Er2 Mg1 Se4 [No. 227], lithium-for-magnesium substitution (LiMg), growth conditions most conducive to defect formation by r²SCAN+rVV10 with HSE06 band edges (remark: further charges may be stable) => formation energy (charge 0, Fermi level at VBM) 1.13 eV, formation energy (charge -1, Fermi level at VBM) 1.35 eV
Mn3 O4 [No. 12] by r²SCAN+U => net magnetic moment μ 0.00 Bohr magnetons per atom; vs experiment: Mn3 O4 (spinel): saturation moment per atom = 0.264 μB (4 K)
Y4N2S3 [C2/m], at 300 K by r2SCAN meta-GGA => a-axis lattice thermal conductivity of a single 100 nm grain 3.8 W/mK, lattice contribution to the thermal conductivity along b within one grain of size 100 nm 8.7 W/mK, phonon thermal conductivity in the c direction inside one 100 nm grain 4.1 W/mK
ordered Mg0.25Zn0.75O [No. 8] by r²SCAN + spin-orbit coupling => spin-splitting energy ΔE (VB) 0.00 meV, energy separation of the spin-split conduction bands 0.00 meV